Computed values

Compound; Symmetry; Case; Functional; Remark; Result
Na3LiZn2H8; P-3m1; -; HSE06; -; "computed direct gap Eg^dir 5.29 eV; computed electronic band gap Eg with SOC included 5.06 eV"
CdZn4S5; Imm2; (100) surface, 5.8 Å film; GGA-PBEsol; -; surface ionisation energy 5.98 eV
InSiSe3; C2/m; missing selenium atom (V_Se), site 4i at 0.31 0 0.39; r2SCAN+rVV10 with HSE06 band edges; "further charges may be stable; From another starting structure this defect rearranged the whole cell, so a lower form exists, its energies are upper limits, and its levels may be wrong"; "transition level ε(2+/+) measured from the VBM 0.01 eV; transition level ε(2+/+) measured down from the CBM 1.24 eV; transition level ε(+/0) measured from the VBM 0.21 eV; transition level ε(+/0) measured down from the CBM 1.04 eV"
tantalum dioxide (110) [P4_2/mnm] on a tantalum nitride (100) [Fm-3m] substrate; -; -; r2SCAN+rVV10; -; "work per unit area to separate the interface into two free surfaces 1.86 J m-2; minimum distance across the interface d_min 2.04 Å; Φ(TaO2) − Φ(TaN) 1.55 eV"
Ag2GaAlTe4; I-4; -; strained cells' levels (r2SCAN, without spin-orbit coupling); -; hole deformation potential Ξh 2.4 eV
HfCoSi; Pnma; (010) slab, 7.6 Å film; r²SCAN; -; DOS near EF (about ±0.2 eV) 0.659 states/eV per atom
Li3Ag3CuF8; C2/m; -; r²SCAN; -; mean atomic volume 11.8 Å^3/atom
Y2GeSe; R-3m; -; r2SCAN+rVV10; -; "absorptive part of the interband relative permittivity at 3 eV 8.2; absorptive part of the interband relative permittivity at 5 eV 7.4"
Ca11Si9As16; P1; -; r²SCAN; -; "E_above_hull 53 meV atom⁻¹; atomisation energy per atom 3.94 eV/atom; mass per unit volume 3.70 g/cm³"
C14H12N2O4; P-1; -; rVV10; -; frequency of the lowest Γ-point optical mode (negative values denote imaginary frequencies) 46.20 cm-1
AuScSnSeS2; Cmcm; (010) slab, outermost layer Sn, subsurface Au; r²SCAN; -; Δz of surface Sn (positive away from the slab center) -0.01 Å
Li2C6H4O8S2·2H2O; P-1; -; r2SCAN+rVV10; -; "S quadrupolar coupling constant CQ (absolute value) 2.64 MHz; highest ν_NQR(S) 1.43 MHz"